DFT results

compound & symmetry & functional & result \\
\hline
potassium strontium titanium fluoride KSrTiF$_{6}$ & #74 & r²SCAN+U & nearest neighbours (Ti–F) 1.94 Å; nearest neighbours (Sr–F) 2.37 Å; nearest neighbours (K–F) 2.77 Å \\
Sc$_{4}$NBrCl$_{4}$ & #12 & r2SCAN & nearest neighbours (Sc–N) 2.14 Å; nearest neighbours (Sc–Cl) 2.54 Å; nearest neighbours (Sc–Br) 2.87 Å \\
Sn$_{2}$AgTeSe$_{3}$ & #166 & r²SCAN+rVV10 & nearest neighbours (Ag–Se) 2.57 Å; nearest neighbours (Sn–Se) 2.78 Å; nearest neighbours (Ag–Te) 2.85 Å \\
BaGaH4I & C2/m & r2SCAN & nearest neighbours (Ga–H) 1.56 Å; nearest neighbours (Ba–H) 2.56 Å; nearest neighbours (H–I) 3.43 Å \\
Zr6MnBi2 & P-62m & r2SCAN & nearest neighbours (Zr–Mn) 2.67 Å; nearest neighbours (Zr–Bi) 3.06 Å \\
VNi$_{5}$Cu$_{2}$ intermetallic & #139 & r2SCAN & nearest neighbours (Ni–Ni) 2.45 Å; nearest neighbours (V–Ni) 2.45 Å; nearest neighbours (Ni–Cu) 2.49 Å \\
SrTeSe$_{2}$ & #6 & r²SCAN+rVV10 & nearest neighbours (Te–Se) 2.69 Å; nearest neighbours (Sr–Se) 3.14 Å \\
HgTi(AsO4)2 & C2/m & r2SCAN & nearest neighbours (As–O) 1.68 Å; nearest neighbours (Ti–O) 1.90 Å; nearest neighbours (Hg–O) 2.03 Å \\
RaSb$_{2}$Cl$_{12}$ & #1 & r²SCAN+rVV10 & nearest neighbours (Sb–Cl) 2.33 Å; nearest neighbours (Ra–Cl) 3.39 Å \\
KTlCdSe2 & C2/m & r²SCAN+rVV10 & nearest neighbours (Cd–Se) 2.66 Å; nearest neighbours (Tl–Se) 3.02 Å; nearest neighbours (K–Se) 3.28 Å \\
C$_{4}$H$_{3}$CuI$_{2}$N$_{2}$ & #19 & r²SCAN+rVV10 & nearest neighbours (C–H) 1.08 Å; nearest neighbours (C–N) 1.32 Å; nearest neighbours (Cu–N) 2.01 Å; nearest neighbours (C–I) 2.11 Å; nearest neighbours (Cu–I) 2.58 Å \\
InPS4 & I-4 & r2SCAN & nearest neighbours (P–S) 2.05 Å; nearest neighbours (In–S) 2.50 Å \\
strontium gold phosphide Sr$_{2}$AuP & #166 & r²SCAN+rVV10 & nearest neighbours (Sr–P) 3.01 Å; nearest neighbours (Sr–Au) 3.27 Å \\
strontium magnesium silicide SrMg$_{3}$Si$_{2}$ & #12 & r2SCAN & nearest neighbours (Mg–Si) 2.63 Å; nearest neighbours (Sr–Si) 3.33 Å \\
aluminum chromium tungsten oxide AlCrW$_{2}$O$_{8}$ & #13 & r²SCAN+U & nearest neighbours (W–O) 1.86 Å; nearest neighbours (Al–O) 1.88 Å; nearest neighbours (Cr–O) 1.96 Å \\
barium palladium osmium oxide Ba$_{2}$PdOsO$_{6}$ & #12 & r2SCAN & nearest neighbours (Os–O) 1.91 Å; nearest neighbours (Pd–O) 2.02 Å; nearest neighbours (Ba–O) 2.63 Å \\
Nd2MgCu2 & P4/mbm & r2SCAN & nearest neighbours (Cu–Cu) 2.67 Å; nearest neighbours (Nd–Cu) 2.99 Å; nearest neighbours (Mg–Cu) 3.13 Å \\
Fr2Sn3Te5 & C2/m & r²SCAN+rVV10 & nearest neighbours (Sn–Te) 2.83 Å; nearest neighbours (Fr–Te) 3.85 Å \\
Sc2PtAu & P4/mmm & r2SCAN & nearest neighbours (Sc–Pt) 2.85 Å; nearest neighbours (Sc–Au) 2.93 Å \\
thallium magnesium indium bromide TlMgInBr$_{6}$ & #149 & r²SCAN+rVV10 & nearest neighbours (Mg–Br) 2.67 Å; nearest neighbours (In–Br) 2.69 Å; nearest neighbours (Tl–Br) 3.25 Å \\
barium gallium selenide Ba$_{5}$Ga$_{2}$Se$_{8}$ & #64 & r²SCAN+rVV10 & nearest neighbours (Ga–Se) 2.37 Å; nearest neighbours (Ba–Se) 3.11 Å \\
PbCdInCl5 & C2/c & r²SCAN+rVV10 & nearest neighbours (Cd–Cl) 2.48 Å; nearest neighbours (Pb–Cl) 2.81 Å; nearest neighbours (In–Cl) 2.88 Å \\
CoRh$_{5}$ intermetallic & #47 & r2SCAN & nearest neighbours (Rh–Rh) 2.56 Å; nearest neighbours (Co–Rh) 2.63 Å \\
Mg$_{2}$Pd$_{4}$Sn$_{3}$ intermetallic & #12 & r2SCAN & nearest neighbours (Pd–Sn) 2.70 Å; nearest neighbours (Mg–Pd) 2.76 Å \\